Simulation summary

PET-OMat-S (machine-learned potential) gives Cr3C [Pnma] a volume of the conventional unit cell of 155.3 Å³ and a number of formula units Z of 4. MACE-MPA-0 (machine-learned potential) predicts that Co3PdTe4 [P2/m] has a unit cell volume (8 atoms) of 151.8 Å³. PET-OMAD-S+D3(BJ) (machine-learned potential) gives orthorhombic InGaS3 [Cmc2_1] a conventional cell volume of 421.2 Å³ and a number of formula units Z of 4. DFT (r2SCAN) predicts that Sc4Zr3O12 [P1] has a cell volume (38 atoms) of 446.1 Å³ and a volume per atom of 11.74 Å³. DFT (PBE) gives high tridymite (SiO2) a cell volume V (12 atoms) of 207.7 Å³ and a volume per atom of 17.30 Å³. DFT (r2SCAN) gives tetragonal TlSmMo2O8 [P4/nnc] a unit cell volume (Z = 2) of 371.5 Å³. DFT (r2SCAN) predicts that Ti2MoIr [P4/mmm] has a unit cell volume of 60.32 Å³, a number of atoms in the cell of 4 and a volume per atom of 15.08 Å³. PET-OMat-S (machine-learned potential) gives orthorhombic Lu2Fe3Si5 [Ibam] a cell volume (Z = 4) of 573.4 Å³.